DFT results

## C15 ZrFe2 in Fd-3m, neutral vacancy on the zirconium sublattice, under zirconium-rich conditions
r²SCAN results
unrelaxed defect formation energy: 3.87 eV
total moment difference (final − initial): -0.9 μ_B

## anti-CdI2-type tantalum hemicarbide, neutral vacancy on the carbon sublattice, under carbon-rich conditions
r²SCAN results
unrelaxed defect formation energy: 3.60 eV
total moment difference (final − initial): 0.0 μ_B

## cubic hafnium pyrovanadate in Pa-3, neutral vacancy on the vanadium sublattice, under vanadium-rich conditions
r²SCAN results
unrelaxed defect formation energy: 17.99 eV
total moment difference (final − initial): 1 μ_B

## enargite-type copper selenophosphate, neutral vacancy on the copper sublattice, Wyckoff position 4b (0.25, 0.32, 0.49), in the Cu-rich limit
r²SCAN results
unrelaxed defect formation energy: 0.24 eV

## TaW in Fd-3m, neutral vacancy on the tantalum sublattice, under tantalum-rich conditions
r²SCAN results
unrelaxed defect formation energy: 3.95 eV
total moment difference (final − initial): 0.0 μ_B

## full-Heusler Pd2HfSn, neutral vacancy on the tin sublattice, under tin-rich conditions
r²SCAN results
unrelaxed defect formation energy: 2.58 eV
total moment difference (final − initial): 0.0 μ_B

## Al4C2SeS in I-4, neutral vacancy on the sulfur sublattice, under sulfur-rich conditions
r²SCAN results
unrelaxed defect formation energy: 4.76 eV
total moment difference (final − initial): 0.0 μ_B

## FeCo7 in Fm-3m, neutral Co vacancy, site 24d at 0 0.25 0.25, Co-rich
r²SCAN results
unrelaxed defect formation energy: 1.88 eV
total moment difference (final − initial): -1.4 μ_B

## In2S3 (indium sulfide) in I4_1/amd, neutral vacancy on the sulfur sublattice, 16h site at (0, 0.01, 0.75), S-rich conditions
r²SCAN results
unrelaxed defect formation energy: 3.18 eV
total moment difference (final − initial): 0.0 μ_B

## Y8SiTe3Se3 in R-3m, neutral vacancy on the tellurium sublattice, under tellurium-rich conditions
r²SCAN+rVV10 results
unrelaxed defect formation energy: 4.12 eV

## Ba2VN3 in Cmce, neutral vacancy on the barium sublattice, 8f (0, 0.06, 0.15), under barium-rich growth conditions
r²SCAN results
unrelaxed defect formation energy: 6.32 eV

## Ti2GeSi3 in C2221, neutral Ge vacancy, Ge-rich
r²SCAN results
remark: ends as Si on Ge's site beside a vacancy of Si
unrelaxed defect formation energy: 2.29 eV
total moment difference (final − initial): 0.0 μ_B

## La2OSeF2 in R-3m, neutral vacancy on the lanthanum sublattice, Wyckoff 6c, x = 0, y = 0, z = 0.13, lanthanum-rich
r²SCAN results
unrelaxed defect formation energy: 13.45 eV

## NiAs-type titanium monosulfide, neutral vacancy on the sulfur sublattice, under sulfur-rich conditions
r²SCAN results
unrelaxed defect formation energy: 4.59 eV
total moment difference (final − initial): 0.0 μ_B

## Cu3Si (tricopper silicide) in Pm-3m, neutral vacancy on the copper sublattice, under copper-rich conditions
r²SCAN results
unrelaxed defect formation energy: 0.84 eV
total moment difference (final − initial): 0.0 μ_B

## InSb2Te4 in R-3m, neutral vacancy on the tellurium sublattice, Wyckoff 6c, x = 0, y = 0, z = 0.13, tellurium-rich
r²SCAN+rVV10 results
unrelaxed defect formation energy: 1.34 eV

## Mg3Mo2Al18 in Fd-3m, neutral Mo vacancy, Mo-rich
r²SCAN results
unrelaxed defect formation energy: 2.72 eV
total moment difference (final − initial): 0.0 μ_B

## Sc4Pd3Ga in R-3m, neutral vacancy on the scandium sublattice, Wyckoff 6c, x = 0, y = 0, z = 0.37, scandium-rich
r²SCAN results
unrelaxed defect formation energy: 2.62 eV
total moment difference (final − initial): 0.0 μ_B

## CuIn2PSe2 in I-4m2, neutral Cu vacancy, Cu-rich
r²SCAN+rVV10 results
unrelaxed defect formation energy: 0.52 eV

## Ba2Bi2O5 in P2_1/c, neutral vacancy on the oxygen sublattice, in the oxygen-rich limit, 4e position at fractional coordinates 0.31, 0.73, 0.96
r²SCAN results
unrelaxed defect formation energy: 3.80 eV
total moment difference (final − initial): 0.0 μ_B

## Sc9Mg3O2 in P-3m1, neutral vacancy on the oxygen sublattice, under oxygen-rich conditions
r²SCAN results
unrelaxed defect formation energy: 6.80 eV

## Cu2InBS4 in I-4, neutral B vacancy, B-rich
r²SCAN results
unrelaxed defect formation energy: 2.86 eV

## Zr3GeO in Cmcm, neutral vacancy on the germanium sublattice, under germanium-rich conditions
r²SCAN results
unrelaxed defect formation energy: 4.00 eV
total moment difference (final − initial): 0.0 μ_B

## YIrAl in Pnma, neutral Al vacancy, Al-rich
r²SCAN results
unrelaxed defect formation energy: 2.97 eV
total moment difference (final − initial): 0.0 μ_B

## LaNbO3(TeO3) in P-1, neutral vacancy on the oxygen sublattice, 2i site at (0.0, 0.1, 0.79), O-rich conditions
r²SCAN results
unrelaxed defect formation energy: 3.77 eV
total moment difference (final − initial): 0.0 μ_B

## Ca6HfO8 in Fm-3m, neutral vacancy on the hafnium sublattice, under hafnium-rich conditions
r²SCAN results
unrelaxed defect formation energy: 17.38 eV
total moment difference (final − initial): 4 μ_B

## ScNiC2 in P4/nmm, neutral vacancy on the nickel sublattice, under nickel-rich conditions
r²SCAN results
unrelaxed defect formation energy: 1.28 eV
total moment difference (final − initial): 0.0 μ_B

## ScZr4N5 in I4/m, neutral N vacancy, site 8h at 0.1 0.7 0, N-rich
r²SCAN results
unrelaxed defect formation energy: 3.97 eV
total moment difference (final − initial): 0.0 μ_B

## Ca4GdO(BO3)3 (GdCOB) in Cm, neutral vacancy on the oxygen sublattice, Wyckoff position 2a at (0.56, 0, 0.28), O-rich limit
r²SCAN results
unrelaxed defect formation energy: 6.66 eV
total moment difference (final − initial): 0.0 μ_B

## Hg2ZnSe3 in Cc, neutral vacancy on the zinc sublattice, under zinc-rich conditions
r²SCAN+rVV10 results
unrelaxed defect formation energy: 3.44 eV

## LaCo4B in P6/mmm, neutral vacancy on the cobalt sublattice, Wyckoff 2c, x = 1/3, y = 2/3, z = 0, Co-rich growth
r²SCAN results
unrelaxed defect formation energy: 1.28 eV

## Ge2SeS in P2_1/m, neutral vacancy on the sulfur sublattice, under sulfur-rich conditions
r²SCAN+rVV10 results
unrelaxed defect formation energy: 2.87 eV
total moment difference (final − initial): 0.0 μ_B